Simulation summary

compound	space group	case	theory	remark	result
RuAl(110) (Pm-3m)/B6P(10-11) (R-3m), lattice match 2	-	-	r2SCAN+rVV10 with HSE06 band edges	this method failed a lab check: a barrier's change between two metals on one substrate	Schottky barrier to the conduction band 1.50 eV; Schottky barrier to the valence band 1.70 eV
wurtzite BP	P63mc	(10-10) surface	r²SCAN	-	γ_surf 1.6 J/m^2
monoclinic Sr6CuRu2O12	C2/m	300 K	r²SCAN	-	κL along a 2.0 W m⁻¹ K⁻¹; lattice thermal conductivity along [010] 2.7 W m⁻¹ K⁻¹; phonon thermal conductivity parallel to c 2.6 W m⁻¹ K⁻¹
orthorhombic TaW3Pt2	Cmmm	-	r2SCAN+rVV10	-	ΔHf -0.2 eV/atom
tetragonal TaRu5Ga4	P4/mmm	-	r²SCAN	-	plasma energy 5.09 eV; rms Fermi velocity ⟨v_F²⟩^(1/2) 5.05 ×10⁵ m/s; bulk resistivity × electron mean free path 12.0 ×10⁻¹⁶ Ω m²; ħω_p,min 2.90 eV; largest principal value of ωp 5.89 eV; product of bulk resistivity and mean free path (ρ0λ) along the optimal axis 9.10 ×10⁻¹⁶ Ω m²
beta-Mg2V2O7	-	-	r²SCAN	-	hole eff. mass (16° from a) 6.2 mₑ; m* of holes at 30° from the normal to (001) 7.3 mₑ; effective hole mass at 13 degrees from the direction perpendicular to the a–c plane 13 mₑ
CNAS (Ca3Al3NbSi2O14)	-	titanium substituting for niobium (TiNb)	r2SCAN with HSE06 band edges	further charges may be stable	N_unpaired (q = 0) 1; N_unpaired (q = -1) 0.00
C6H10O2S	Pnma	-	r2SCAN+rVV10	-	C 2p orbital occupancy per atom 3.1; occupied C 2p band center relative to the valence band maximum -3.67 eV; H 1s orbital occupancy per atom 0.7; occupied H 1s band center relative to the valence band maximum -4.30 eV; O 2p orbital occupancy per atom 4.8; occupied O 2p band center relative to the valence band maximum -2.65 eV